Computed values

When Mg3Se2S (Cc) is calculated with r²SCAN+rVV10, the molar heat capacity at constant volume at 50 K is 36.0 J/(mol K), the molar heat capacity at constant volume at 100 K is 76.8 J/(mol K), the molar heat capacity at constant volume at 200 K is 120.6 J/(mol K), the molar heat capacity at constant volume at 298 K is 135.0 J/(mol K), the molar heat capacity at constant volume at 600 K is 145.8 J/(mol K) and the molar heat capacity at constant volume at 1000 K is 148.2 J/(mol K). When SnKAs (P6_3mc) is calculated with r²SCAN+rVV10, the molar heat capacity at constant volume at 50 K is 33.0 J/(mol K), the molar heat capacity at constant volume at 100 K is 56.7 J/(mol K), the molar heat capacity at constant volume at 200 K is 69.3 J/(mol K), the molar heat capacity at constant volume at 298 K is 72.3 J/(mol K), the molar heat capacity at constant volume at 600 K is 74.1 J/(mol K) and the molar heat capacity at constant volume at 1000 K is 74.7 J/(mol K).